Calculated properties

We ran HSE12 on Cu2In3Sb2 (#12) and found that its conventional cell volume is 312.5 Å³ and its number of atoms in the cell is 14. We ran r2SCAN on K3VO4·7H2O (#4) and found that its conventional cell volume (58 atoms) is 609.0 Å³. When C2HfN2Zr3 (#65) is calculated with PBEsol, the conventional cell volume is 194.2 Å³ and the number of formula units Z is 2. We ran r2SCAN on GdPtY (#62) and found that its conventional cell volume is 305.0 Å³ and its number of atoms in the cell is 12.